Within r2SCAN meta-GGA, Cd3Zn3O2Te4 (space group Cm) is found to have a conventional cell volume of 616.3 Å³ and a number of formula units Z of 2. La2CeO5 (space group Pnma) was studied in r2SCAN meta-GGA, where its volume of the conventional unit cell equals 550.4 Å³ and its number of formula units Z equals 4. Ca2CuIrO6 (space group C2/m) was studied in r2SCAN meta-GGA, where its unit cell volume (Z = 2) equals 237.0 Å³ and its volume per atom equals 11.85 Å³. Within r2SCAN meta-GGA, MnCo4Si3 (space group P4/mmm) is found to have a conventional cell volume of 85.76 Å³ and a number of formula units Z of 1. Within HSE06 hybrid DFT, GdPdSn (space group P-62m) is found to have a unit cell volume of 198.9 Å³ and a number of formula units Z of 3. YbMgGe (space group P-62m) was studied in r2SCAN meta-GGA, where its cell volume equals 199.1 Å³ and its number of atoms in the cell equals 9. hexagonal tantalum diboride was studied in GAM, where its unit cell volume equals 26.28 Å³ and its number of atoms in the cell equals 3. Within r2SCAN meta-GGA, BaNiSe3 (space group P63/mmc) is found to have a unit cell volume (Z = 2) of 247.8 Å³ and a volume per atom of 24.78 Å³. BaPdSn (space group P21/c) was studied in r2SCAN meta-GGA, where its unit cell volume equals 351.0 Å³ and its number of atoms in the cell equals 12. Within GGA-PBE, YF3 (space group Pnma) is found to have a volume of the conventional unit cell of 206.7 Å³ and a number of formula units Z of 4. Nb3V8Mo (space group P3m1) was studied in r2SCAN meta-GGA, where its cell volume V (Z = 1) equals 178.1 Å³. Within r2SCAN+rVV10, α-magnesium pyrovanadate is found to have a cell volume of 508.6 Å³, a number of formula units Z of 4 and a volume per atom of 11.56 Å³. Within PET-MAD-S 1.6 (machine-learned potential), SrZn3Al4 (space group P4/mmm) is found to have a volume of the unit cell of 152.9 Å³ and a number of formula units Z of 1. Within PET-OMat-S+D3(BJ) (machine-learned potential), SnSSe (space group P63mc) is found to have a unit cell volume (Z = 2) of 145.1 Å³ and a volume per atom of 24.18 Å³. Within PBE0, BeHfO3 (space group R-3c) is found to have a conventional cell volume (hexagonal axes, 30 atoms) of 313.8 Å³ and a volume per atom of 10.46 Å³. ordered PdSi0.5Ge0.5 (space group Pmc21) was studied in PET-MAD-S 1.6 (machine-learned potential), where its unit cell volume equals 124.0 Å³ and its number of atoms in the cell equals 8. Ti2O (dititanium monoxide) (space group Pnnm) was studied in r2SCAN meta-GGA, where its cell volume V (Z = 6) equals 217.3 Å³. Within PET-OMAD-S (machine-learned potential), InGaP2 (space group P3m1) is found to have a unit-cell volume of 273.0 Å³ and a number of formula units Z of 3. NbReS3Se (space group P3m1) was studied in HSE06+D3(BJ), where its volume of the unit cell (6 atoms) equals 104.8 Å³ and its volume per atom equals 17.47 Å³. Within r2SCAN-L, Mg6Sb2N (space group Fm-3m) is found to have a unit cell volume (Z = 4) of 685.5 Å³. In4Ga3AlAs8 (space group P-4m2) was studied in PET-OMat-S (machine-learned potential), where its cell volume equals 425.7 Å³ and its number of formula units Z equals 1. Within GGA-PBEsol, HfRh5 (space group Cmmm) is found to have a volume of the conventional unit cell (12 atoms) of 172.8 Å³. NaCu3Mn4O12 (space group Im-3) was studied in r2SCAN meta-GGA, where its conventional cell volume (Z = 2) equals 363.6 Å³. Sn (space group P63/mmc) was studied in PET-OMat-S (machine-learned potential), where its unit cell volume equals 294.4 Å³, its number of atoms in the cell equals 8 and its volume per atom equals 36.80 Å³. Ir3CdN (space group Pm-3m) was studied in PET-OMat-S (machine-learned potential), where its unit-cell volume equals 71.50 Å³ and its number of atoms in the cell equals 5. Within PET-OMat-S (machine-learned potential), NiAuSn2 (space group P-3m1) is found to have a unit cell volume of 80.62 Å³ and a number of formula units Z of 1. Within r2SCAN+U+rVV10, CsAgNiCl6 (space group P312) is found to have a volume of the unit cell (Z = 1) of 269.8 Å³. Within rMS-RPBEl, zincblende indium monophosphide is found to have a volume of the unit cell (8 atoms) of 210.5 Å³. Within r2SCAN meta-GGA, BaLuHO2 (space group P3221) is found to have a unit-cell volume of 236.5 Å³ and a number of formula units Z of 3. Within r2SCAN meta-GGA, ZrSi2O6 (space group C2/c) is found to have a unit cell volume (36 atoms) of 462.2 Å³. NdNiO2 (space group P4/mmm) was studied in r2SCAN+U, where its volume of the conventional unit cell (4 atoms) equals 50.68 Å³ and its volume per atom equals 12.67 Å³. YAl2GaN4 (space group Cmmm) was studied in PET-MAD-S 1.6 (machine-learned potential), where its unit cell volume (Z = 2) equals 163.7 Å³.